First-principles data

Within r2SCAN with HSE06 band edges, C on O's site in Na3SbO3 (I-43m) (in the growth that favours it most) is found to have a formation energy at the VBM for charge state -2 of 11.11 eV.
tetragonal Ba3AsClBr2 (P4/mmm, no. 123) (at the lattice parameters of Sr3AsClBr2) was studied in PET-OMat-S (machine-learned potential), where its G_Hill equals 19.21 GPa, its isotropic Young's modulus in the Voigt–Reuss–Hill (VRH) scheme equals 51.56 GPa, its elastic stiffness constant C11 equals 137.4 GPa, its elastic stiffness constant C12 equals 14.10 GPa, its elastic stiffness constant C13 equals 13.37 GPa and its elastic stiffness constant C33 equals 132.9 GPa.
Li2MnPd3 (R-3m) was studied in r2SCAN, where its shear elastic modulus equals 34 GPa and its E equals 91 GPa.
Li2BeSnSe4 (I-4) was studied in GLLB-SC, where its mh* (harmonic average over directions) equals 0.638 m₀.
monoclinic Ta2NiMo6 (C2/m, no. 12) was studied in r2SCAN, where its calculated electronic band gap equals 0.0 eV.
Within r2SCAN with HSE06 band edges, C on As's site in Na8GeAs4 (Fd-3m) (remark: further charges may be stable) is found to have an unpaired electron count at charge +2 of 1 and an unpaired electron count at charge 0 of 1.
orthorhombic V3Sn (Cmcm, no. 63) (ISPIN = 1) was studied in r2SCAN, where its crystal density equals 7.36 g cm⁻³, its cohesive energy equals 4.39 eV per atom and its DOS at the Fermi level equals 0.81 per eV per atom.
monoclinic Ca3TaO6 (C2/m, no. 12) was studied in r2SCAN, where its logarithmic volume derivative of the magnetic moment equals 0.19 and its modulus of hydrostatic compression equals 116 GPa.
orthorhombic NbPdPt (Pmmm, no. 47) was studied in r2SCAN, where its imaginary part of the interband dielectric function at 0.5 eV equals 41, its imaginary part of the interband dielectric function at 0.75 eV equals 27, its imaginary part of the interband dielectric function at 1 eV equals 22, its imaginary part of the interband dielectric function at 1.25 eV equals 21, its imaginary part of the interband dielectric function at 1.5 eV equals 23 and its imaginary part of the interband dielectric function at 2 eV equals 22.
Within r2SCAN+rVV10, Bi4SnSe7 (P-3m1) is found to have a cell volume per atom of 29 Å³ per atom.
Within HSE06, monoclinic Li2ZnGeO4 (Pc, no. 7) is found to have a high-frequency dielectric constant of 2.96, an optical index n of 1.72, a birefringence Δn of 0.026, a reflectivity below the band gap of 0.070 and an electronic dipole polarizability of 8.13 Å³ per formula unit.
tetragonal YPt2Cu2 (I4/mmm, no. 139) was studied in r2SCAN, where its shortest Pt–Cu distance equals 2.54 Å and its shortest Y–Pt distance equals 2.97 Å.
Within PBEsol, NaRbO2 (Imm2) (remark: doubtful) is found to have a mh* (harmonic average over directions) of 5.382 m₀.
tetragonal BaAgTeF (P4/nmm, no. 129) was studied in r2SCAN+rVV10, where its average frequency weighted by the Ag partial VDOS equals 65 cm-1, its average frequency weighted by the Ba partial VDOS equals 96 cm-1, its average frequency weighted by the Te partial VDOS equals 101 cm-1 and its average frequency weighted by the F partial VDOS equals 217 cm-1.
rhombohedral Y3MgSc3S8 (R-3m, no. 166) was studied in HSE06, where its calculated electronic band gap equals 0.0 eV.
GaPSe4 (I-4) was studied in r2SCAN+rVV10 shifted to the HSE06 gap, where its n⊥c (λ = 589 nm) equals 2.83 and its index of refraction for c-polarized light (589 nm) equals 2.77.